DFT results

We ran r²SCAN+rVV10 on CoAl4 (R-3m) and found that its volume of the unit cell (hexagonal axes) is 215.3 Å³ and its number of atoms in the cell is 15.
When Mg2Cd5Se7 (R3m) is calculated with r2SCAN meta-GGA, the cell volume V (hexagonal axes) is 1181 Å³ and the number of formula units Z is 3.
When La2YScO6 (P2_1/c) is calculated with GGA-PBEsol, the cell volume V is 280.3 Å³ and the number of atoms in the cell is 20.
We ran r²SCAN+U on Mg2HfV2O6 (Pnma) and found that its unit cell volume is 472.6 Å³ and its number of formula units Z is 4.
We ran vdW-DF-cx on Zr2CN (P4/mmm) and found that its unit cell volume (4 atoms) is 49.56 Å³ and its volume per atom is 12.39 Å³.
When MgAl2O4 spinel (Fd-3m) is calculated with PET-OMat-S (machine-learned potential), the volume of the conventional unit cell (56 atoms) is 545.7 Å³.
When CdHgZn2Se4 (Pm) is calculated with HSE06 hybrid DFT, the unit cell volume is 208.0 Å³, the number of formula units Z is 1 and the volume per atom is 26.00 Å³.
We ran r2SCAN meta-GGA on HfZrO4 (Pc) and found that its volume of the conventional unit cell is 134.3 Å³ and its number of atoms in the cell is 12.